ordered Ge0.4Si0.6 in R3m
functional: HSE06 hybrid DFT
unit cell volume (hexagonal axes, 30 atoms): 633.5 Å³
volume per atom: 21.12 Å³

Mg2Ru3In in Cmmm
functional: HSE06 hybrid DFT
unit cell volume: 185.5 Å³
number of formula units Z: 2

BaLaO2 in C2/m
functional: r2SCAN meta-GGA
unit cell volume: 1050 Å³
number of formula units Z: 12

Li2ScBr5 in Cm
functional: r2SCAN+rVV10
unit cell volume (16 atoms): 526.6 Å³

Ti4Ta2Si3C3 in C2/c
functional: r2SCAN meta-GGA
unit cell volume: 626.4 Å³
number of formula units Z: 4

GeSi10C in P3m1
functional: rVV10
unit cell volume: 231.9 Å³
number of formula units Z: 1
volume per atom: 19.32 Å³

fluorite-type LaH2 in Fm-3m
functional: DFT (PBEsol)
unit cell volume (12 atoms): 175.2 Å³

Mo2WNi3AlGe2 in Pm
functional: r2SCAN meta-GGA
unit cell volume: 120.3 Å³
number of atoms in the cell: 9

Co3GaN in Pm-3m
functional: DFT-LDA
unit cell volume (Z = 1): 49.27 Å³

Li2TiO3 (lithium metatitanate) in C2/c
functional: vdW-DF-cx
unit cell volume: 208.7 Å³
number of formula units Z: 4

Ta5Mo2 in R-3m
functional: r2SCAN meta-GGA
unit cell volume (hexagonal axes, 21 atoms): 363.5 Å³

SrCo4(TeO3)4Cl2 in C2/c
functional: r2SCAN+U+rVV10
unit cell volume (Z = 4): 1462 Å³
volume per atom: 15.89 Å³

SrZnO2 (strontium zincate) in P3121
functional: SCAN+rVV10
unit cell volume: 181.0 Å³
number of atoms in the cell: 12

LiCa3Cu2As3 in Amm2
functional: r2SCAN meta-GGA
unit cell volume: 348.8 Å³
number of formula units Z: 2

MgCl2·2H2O in C2/m
functional: r2SCAN+rVV10
unit cell volume: 218.7 Å³
number of formula units Z: 2

Ti3CoPd2Ge3 in Amm2
functional: DFT (PBE)
unit cell volume (18 atoms): 273.0 Å³